DFT results

compound; space group; case; theory; remark; result; measured
Sn2CaSr3O8; Pm, #6; -; DFT (PBEsol); -; "hole effective mass (harmonic mean over directions) 2.885 mₑ; G_Hill 56.13 GPa; aggregate Young's modulus Y (VRH) 144.9 GPa; Γ-point frequency of the computational cell's topmost phonon branch 584.6 cm-1; mixing enthalpy with respect to Pbam Ca2SnO4 and Pbam Sr2SnO4 6.106 meV/atom; polycrystalline Poisson's ratio ν (Hill average) 0.291"; -
AuBSe2; I-42d, #122; -; SOGGA11; -; hole effective mass (harmonic mean over directions) 0.468 mₑ; -
MgCaC3; Pmn2_1, #31; -; DFT (PBEsol); -; "hole effective mass (harmonic mean over directions) 1.284 mₑ; G_Hill 27.29 GPa; aggregate Young's modulus Y (VRH) 72.98 GPa; Γ-point frequency of the computational cell's topmost phonon branch 1763 cm-1; polycrystalline Poisson's ratio ν (Hill average) 0.337; aggregate compressional wave velocity VP 6.917 km/s"; -
TiBr2I2; Cmmm, #65; +3.6% shear strain between [001] and [100]; vdW-DF2; doubtful: the gap is so narrow that the bands may be inverted; hole effective mass (harmonic mean over directions) 1.663 mₑ; -
Y4GaScN6; C2/m; -; mBEEF; -; hole effective mass (harmonic mean over directions) 0.458 mₑ; -
RuSr2H6; Fm-3m, #225; -; optB88-vdW; doubtful; hole effective mass (harmonic mean over directions) 6.589 mₑ; -
Ca2CN2H2; P-3m1; on the lattice of Sr2CN2H2; GLLB-SC; -; hole effective mass (harmonic mean over directions) 1.654 mₑ; -
gamma-GaSe; R3m; +1.5% uniaxial strain along [11-20]; HLE17; -; hole effective mass (harmonic mean over directions) 0.448 mₑ; GaSe (phase not stated): hole mass 0.5 m_e (density-of-states, approximate value, p-type, Hall constant)